Simulation summary

Experiment gives InP (F-43m) a refractive index of 3.45 (zincblende, 298 K). We ran HSE06, on the structure from r2SCANh, of the electrons alone, at long wavelengths on zinc-blende InP (F-43m) and found that its refractive index n (HSE06) is 3.017 and its HSE06 birefringence is 0.000.